DFT results

formula, space group, system, functional, remark, result, experimental value
YSi2(101) [I41/amd] deposited on HfGeO4(103) [I41/a], -, -, r2SCAN+rVV10 with HSE06 band edges, this method failed a lab check: a barrier's change between two metals on one substrate, electron barrier height 2.10 eV; hole barrier height 4.15 eV, -
monoclinic LiCuZnTe2, "Cm, monoclinic", -, r2SCAN, -, E_f -0.52 eV atom⁻¹, -
monoclinic NaTlZnI4, "P21/m, monoclinic", -, r2SCAN+rVV10, -, avg. Bader charge (Na) 0.88 e; avg. Bader charge (Tl) 0.65 e; avg. Bader charge (Zn) 0.80 e; avg. Bader charge (I) -0.58 e, -
Mg30AlSnO32, P4/mmm, -, HSE06, -, calculated E_gap 1.16 eV, -
gamma-TeO2, P212121, "F on O's site, site 4a at 0.17 0.25 0.22, in the growth that favours it most", r2SCAN with HSE06 band edges, -, defect formation energy at mid-gap 0.36 eV, -
orthorhombic SrCa2Ga, "Pnma, orthorhombic", -, r2SCAN, -, intraband plasma frequency 1.28 eV; root-mean-square Fermi velocity 2.24 ×10⁵ m/s; product of resistivity and mean free path 75.0 ×10⁻¹⁶ Ω m²; plasma frequency along the direction where it is lowest 1.14 eV; max. plasma freq. 1.37 eV; resistivity–mean free path product along the best axis 69.0 ×10⁻¹⁶ Ω m², -
monoclinic Hf5Ti2In5, "C2/m, monoclinic", -, r2SCAN, -, magnetic moment per atom 0.00 μB/atom, -
monoclinic Co6Ga5, "C2/m, monoclinic", -, r2SCAN, -, g(E_F) 0.31 per eV per atom, -
interface between Pd and CdTe(001), -, -, r2SCAN with HSE06 band edges, this method failed a lab check: a barrier's change between two contacts on one III–V crystal; this method failed a lab check: a barrier's change between two nitrides or other such compounds on Si or Ge, electron barrier height 0.43 eV; hole barrier height 0.82 eV, "Pd on CdTe: Schottky barrier for electrons 0.86 eV (300 K, n-type; average where reported values spread)"
Ba3Rh3In, Cmcm, -, r2SCAN, -, interband ε_2 at 0.5 eV 30; interband ε_2 at 0.75 eV 28; interband ε_2 at 1 eV 24; interband ε_2 at 1.25 eV 20; interband ε_2 at 1.5 eV 22; interband ε_2 at 2 eV 18, -
trigonal tin(IV) oxide, "P3221, trigonal", -, LDA, -, mean high-frequency relative permittivity 3.776; static refractive index n(0) averaged over directions 1.943; signed birefringence (n_ε − n_ω) 0.041, "SnO2 (cassiterite, P42/mnm): size of the birefringence 0.096 (at 589 nm, mean value, natural mineral); SnO2 (rutile, P42/mnm): electronic permittivity 4; SnO2 (tetragonal, P42/mnm): refractive index 1.997 (293 K)"
Hf2Al, P63/mmc, on the lattice of Nb2Al, PBEsol, -, ab-plane electron-phonon resistivity at room temperature 42.16 micro-ohm cm; phonon contribution to the c-axis resistivity at room temperature 24.72 micro-ohm cm; λ_ep 0.623; electron mean free path λ (300 K) 3.322 nm, -
Hf2PbN, P63/mmc, -, r2SCAN, -, volumetric mass density 13.92 g/cm³; mean NN distance 2.469 Å; lattice constant a 3.298 Å; c 14.64 Å; average Pb-site bond length (6 nearest neighbors) 3.099 Å, -
Bi3Zr/amorphous HfO2 interface, -, -, r2SCAN, a learned potential made the glass; this method failed a lab check: effective work function on HfO₂, metal gate effective work function 3.827 eV, -
monoclinic Rb3K2IO6, "C2/m, monoclinic", -, r2SCAN, -, calculated E_gap 2.39 eV, -
ZnSe/AlP on GaAs0.33P0.67(110), -, -, HSE06 with spin–orbit coupling, -, ΔE_v (ZnSe relative to AlP) 0.159 eV; calculated band gap E_g of ZnSe 2.33 eV; calculated band gap E_g of AlP 2.21 eV, -
Ca3Ag9Al2, Immm, -, r2SCAN, -, CIE L* 91; color coordinate a* -1; CIE 1976 b* coordinate 2; C* (CIELAB color) 3, -
rhombohedral MgLa2ZrO6, "R-3, rhombohedral", "ε_biax = +1.5% in the (0001) plane, all other strains zero", PBEsol, doubtful, average electron effective mass 2.09 m_e, -
monoclinic ZrV2F8, "C2/m, monoclinic", -, r2SCAN+U, -, average Bader volume of Zr 9.9 Å³; average Bader volume of V 10.6 Å³; average Bader volume of F 14.3 Å³, -
cubic Fe3Mo, "Pm-3n, cubic", at the lattice parameters of CrFe3, r2SCAN, doubtful, electronic DOS in a window of about ±0.2 eV centered on the Fermi energy 0.263 states/eV per atom; spin polarization near the Fermi level -57.50 %; Hill-averaged shear modulus G_H 102.1 GPa; Hill-averaged Young's modulus 268.7 GPa; stiffness matrix element C11 499.3 GPa; stiffness matrix element C12 115.0 GPa, -
orthorhombic Y3AuO, "Cmcm, orthorhombic", -, r2SCAN, -, g(E_F) 0.79 per eV per atom, -
W(110) [Im-3m] deposited on YF3(010) [Pnma], -, -, r2SCAN+rVV10 with HSE06 band edges, this method failed a lab check: a barrier's change between two metals on one substrate, electron barrier height 3.42 eV; hole barrier height 6.89 eV, -
rhombohedral K2Ti(OH)6, "R-3, rhombohedral", -, HSE06, -, calculated minimum direct band gap 5.40 eV, -
Tl3Y2ScS6, C2/m, -, r2SCAN+rVV10, -, electron mass 7° off the ab-plane normal 0.79 m_e; effective mass of electrons at an angle of 7° to the crystallographic a axis 1.0 m_e; effective electron mass in the b direction 1.1 m_e, -